DFT results

formula & symmetry & method & remark & result \\
\hline
Ru2Al3 & I4/mmm & MACE-MPA-0 (machine-learned potential) & - & conventional cell volume (Z = 2) 137.8 Å³ \\
Sc$_{2}$CdS$_{4}$ & Fd$\bar{3}$m, #227 & DFT (r2SCAN) & - & conventional cell volume (Z = 8) 1250 Å³; volume per atom 22.33 Å³ \\
VHf$_{2}$CN$_{2}$ & P$\bar{3}$m1, #164 & DFT (r2SCAN) & doubtful & conventional cell volume (6 atoms) 65.33 Å³ \\
Mg$_{3}$S$_{2}$Se & Immm, #71 & OFR2 & - & conventional cell volume (12 atoms) 217.0 Å³ \\
ZnCd$_{5}$S$_{4}$Se$_{2}$ & P3m1, #156 & Stillinger-Weber (force field) & - & conventional cell volume (12 atoms) 297.1 Å³ \\
CsCl-type ZnSc & - & DFT (PBEsol) & - & conventional cell volume (Z = 1) 35.98 Å³; volume per atom 17.99 Å³ \\
AgLiF$_{2}$ & Pmn2$_{1}$, #31 & DFT (LDA) & - & conventional cell volume 93.70 Å³; number of formula units Z 2; volume per atom 11.71 Å³ \\
ZnMn$_{2}$O$_{4}$ & I4$_{1}$/a, #88 & MACE-MPA-0 (machine-learned potential) & not the ground state & conventional cell volume (28 atoms) 318.2 Å³ \\
Cr$_{2}$AlMg$_{2}$F$_{15}$ & P1, #1 & r2SCAN+U & - & conventional cell volume 258.6 Å³; number of atoms in the cell 20 \\
distorted-rutile NbO$_{2}$ & I4$_{1}$/a, #88 & rVV10 & - & conventional cell volume 1165 Å³; number of formula units Z 32; volume per atom 12.14 Å³ \\
tetragonal ZrOS & P4/nmm, #129 & DFT (LDA) & - & conventional cell volume 78.90 Å³; number of atoms in the cell 6; volume per atom 13.15 Å³ \\
CdAl$_{2}$ & I4/mmm, #139 & PBE+D3(BJ) & - & conventional cell volume 107.9 Å³; number of atoms in the cell 6 \\
Cd$_{2}$RbBO$_{3}$Br$_{2}$ & R32, #155 & DFT (PBEsol) & - & conventional cell volume (hexagonal axes, Z = 3) 722.9 Å³ \\
Pt$_{2}$Cs$_{4}$S$_{2}$TeSe & Cm, #8 & hybrid DFT (HSE06) & - & conventional cell volume 651.8 Å³; number of formula units Z 2; volume per atom 32.59 Å³ \\
MnBaGe & P4/nmm, #129 & DFT (r2SCAN) & - & conventional cell volume (6 atoms) 161.6 Å³ \\
AgMnSbO4F2 & P-1 & r2SCAN+U+rVV10 & - & conventional cell volume 205.4 Å³; number of atoms in the cell 18; volume per atom 11.41 Å³ \\
TaGaMg$_{2}$N$_{4}$ & Pmn2$_{1}$, #31 & DFT (r2SCAN) & - & conventional cell volume (Z = 2) 202.2 Å³; volume per atom 12.64 Å³ \\
VB$_{2}$ & R$\bar{3}$m, #166 & hybrid DFT (HSE06) & - & conventional cell volume (hexagonal axes, Z = 6) 146.3 Å³ \\
PdPt$_{7}$ & Fm$\bar{3}$m, #225 & GFN1-xTB (tight binding) & - & conventional cell volume 547.6 Å³; number of formula units Z 4 \\
Fe$_{13}$Y$_{4}$B$_{4}$ & Cmmm, #65 & DFT (PBE) & - & conventional cell volume (42 atoms) 594.7 Å³ \\
CsNSe & Amm2, #38 & DFT (PBEsol) & - & conventional cell volume 158.4 Å³; number of formula units Z 2 \\
RbNaAl2Se4 & C2 & r2SCAN+rVV10 & - & conventional cell volume 466.7 Å³; number of atoms in the cell 16 \\
Sn$_{2}$PF & Pmn2$_{1}$, #31 & rev-vdW-DF2 & - & conventional cell volume 192.3 Å³; number of formula units Z 2 \\
In4NP2As & Pmm2 & HSE03 & - & conventional cell volume (Z = 1) 187.0 Å³; volume per atom 23.37 Å³ \\
Ti$_{6}$C$_{3}$N$_{2}$ & C2/m, #12 & PET-OMat-S (machine-learned potential) & - & conventional cell volume 239.5 Å³; number of atoms in the cell 22; volume per atom 10.89 Å³ \\
Cs2BeBr4 & Pnma & r2SCAN+rVV10 & - & conventional cell volume 965.7 Å³; number of formula units Z 4; volume per atom 34.49 Å³ \\
MnFeAs4 & P2/m & MACE-MPA-0 (machine-learned potential) & - & conventional cell volume 93.22 Å³; number of formula units Z 1 \\
SnGaTi$_{4}$ & P$\bar{6}$m2, #187 & r2SCAN+SOC & - & conventional cell volume 102.7 Å³; number of atoms in the cell 6; volume per atom 17.11 Å³ \\
Be2Si2P3As & C2 & PET-OMat-S+D3(BJ) (machine-learned potential) & - & conventional cell volume (16 atoms) 268.8 Å³; volume per atom 16.80 Å³ \\
Zn$_{2}$Nb$_{3}$Ti$_{2}$ & C2/m, #12 & DFT (r2SCAN) & - & conventional cell volume (14 atoms) 233.2 Å³ \\
C$_{9}$H$_{6}$O$_{7}$Sr & P$\bar{1}$, #2 & r2SCAN+rVV10 & - & conventional cell volume (Z = 2) 468.3 Å³ \\
3R-NbSe2 & R3m & DFT (LDA) & - & conventional cell volume (hexagonal axes, Z = 3) 184.6 Å³ \\